Computed values

ordered CdS0.5Te0.5 in P-4m2, (001) in-plane biaxial strain of +1.5% by DFT-PBEsol -> volume per atom 29.5 Å3/atom
fluorite-type LaH2 in Fm-3m by DFT (LDA) (remark: without LO-TO splitting) -> top zone-centre optical mode 981 cm⁻¹
NaBeNbO4 in I-4 by hybrid DFT (HSE06) -> theoretical minimum direct energy gap 6.39 eV, theoretical density 3.17 g cm⁻³, E_compound − E_competing phases 84 meV atom⁻¹
Li7Ba2Au in Amm2 by DFT-PBEsol -> theoretical density 3.29 g cm⁻³, total DOS at the Fermi energy 0.62 per eV per atom